compound & space group & method & result \\
\hline
Hf2GaAl3 & R-3m, #166 & GGA-PBEsol & unit cell volume (hexagonal axes) 300.6 Å³; number of formula units Z 3 \\
A15 Cr3Ga & Pm-3n & revTPSS & unit cell volume 93.76 Å³; number of atoms in the cell 8 \\
In3S4 & Cmmm, #65 & r²SCAN & unit cell volume 318.5 Å³; number of atoms in the cell 14 \\
cubic perovskite lead(II) titanate & - & DFT-LDA & unit cell volume 58.57 Å³; number of formula units Z 1 \\
GaAl2As3 & P3m1, #156 & GGA-PBEsol & volume of the unit cell 137.2 Å³; number of formula units Z 1 \\
HfSiC2 & P-4m2, #115 & vdW-DF-cx & cell volume V 52.53 Å³; number of atoms in the cell 4 \\
Sm3Zn11 & Immm, #71 & GGA-PBE & unit cell volume 519.1 Å³; number of atoms in the cell 28; volume per atom 18.54 Å³ \\
ZrIrSb & F-43m, #216 & r²SCAN & unit-cell volume 253.7 Å³; number of atoms in the cell 12; volume per atom 21.14 Å³ \\